Compound & Symmetry & Case & Method & Remark & Result \\
\hline
TiFe$_{2}$B$_{4}$ & Immm & - & PBEsol & - & V/N 8.1 Å3/atom \\
monoclinic HfO$_{2}$ & - & Ba–H defect pair (Ba$_\text{Hf}$–H$_\text{i}$) & HSE06 & - & (1-/3-) level relative to the valence band maximum 4.35 eV; (1-/3-) level's depth below the conduction band minimum 1.34 eV \\
V2GaC & P63/mmc & -1% biaxial strain in the (0001) plane & PBEsol & - & N(E) within ~0.2 eV of E$_{F}$ 0.559 states/eV per atom; E$_{strain}$ 2.498 meV atom⁻¹; mean in-plane normal stress in the tension-positive convention -3.514 GPa \\
C16H18N2O9 & P1 & - & r2SCAN+rVV10 & - & elastic stiffness constant C$_{11}$ 16.6 GPa; elastic stiffness constant C$_{12}$ 11.7 GPa; elastic stiffness constant C$_{13}$ 8.7 GPa; elastic stiffness constant C$_{22}$ 39.4 GPa; elastic stiffness constant C$_{23}$ 13.4 GPa; elastic stiffness constant C$_{33}$ 56.5 GPa \\
Tl$_{2}$GaCrCl$_{6}$ & P$\bar{1}$ & - & r2SCAN+U+rVV10 & - & unsigned on-site spin magnetic moment (Cr, w/ SOC) 2.85 μ_B \\
CaLa$_{2}$Te$_{4}$ & I$\bar{4}$2d & electrons as charge carriers & r2SCAN + SOC & - & maximum PF/τ at room temperature 14 ×10¹⁰ W/(m K² s); maximum PF/τ at 600 K 31 ×10¹⁰ W/(m K² s); maximum PF/τ at 900 K 41 ×10¹⁰ W/(m K² s) \\
HoGaBr$_{6}$ & P2$_{1}$/c & - & r2SCAN+rVV10 & - & V/N 33.6 Å3/atom \\
HfMnAs & Pnma & - & r2SCAN & - & D(E$_{F}$) with spin-orbit interaction 0.55 per eV per atom \\
Pb$_{2}$(HF$_{2}$)(PF$_{6}$)F$_{2}$ & P$\bar{1}$ & - & r2SCAN+rVV10 & without LO-TO splitting & highest Γ-point phonon frequency 1472 cm-1 \\
ordered CdTe$_{0.75}$S$_{0.25}$ & Pmn2$_{1}$ & missing Te atom (v$_\text{Te}$), site at 0 0.16 0.62, multiplicity 2, Wyckoff letter a & HSE06 & further charges may be stable & (2+/0) level relative to the valence band maximum 1.08 eV; (2+/0) level's depth below the conduction band minimum 0.56 eV \\
CaSc2Ru & P4/mmm & - & r2SCAN & - & unscreened Drude plasma energy 3.32 eV; lowest principal unscreened plasma frequency 2.83 eV; energy of the lowest plasmon mode 11.85 eV; localised surface plasmon Q factor (−ε$_{1}$/ε$_{2}$) for 633 nm light 0.05; solar absorptivity of the opaque material 48 %; visible light transmittance of a 10 nm film 36 % \\
NaSrZn$_{2}$F$_{8}$ & I$\bar{4}$ & - & r2SCAN & - & EFG V$_{zz}$ (Na) 0.19 ×10²¹ V/m²; electric field gradient asymmetry η at the sodium nucleus 0.00; magnitude of the Na quadrupole coupling constant 0.489 MHz; Na NQR frequency ν$_{NQR}$ (highest line) 0.245 MHz; EFG V$_{zz}$ (Sr) 0.77 ×10²¹ V/m²; electric field gradient asymmetry η at the strontium nucleus 0.00 \\